Computed values

Calculations on holes in YBiO4 (yttrium bismuth oxide) (space group P2/c) with r2SCAN+SOC (remark: The undoped crystal's own electrons and holes change the coefficient by 10 μV/K or more up to 10¹⁸ per cm³ at 900 K, and the second set's often at heavier doping and lower temperature too. Those values hang on the gap, and on giving electrons and holes the same relaxation time. r2SCAN usually makes a gap too narrow. HSE06 gives these bands a gap of 2.20 eV) yield a peak thermoelectric power factor per relaxation time at room temperature of 8.6 ×10¹⁰ W/(m K² s), a peak thermoelectric power factor per relaxation time at 600 K of 16 ×10¹⁰ W/(m K² s) and a peak thermoelectric power factor per relaxation time at 900 K of 23 ×10¹⁰ W/(m K² s).
Calculations on MgMn2SeTe2 (space group Immm) with SevenNet-0 (machine-learned potential) (remark: not the ground state) yield a bulk elastic modulus of 44 GPa.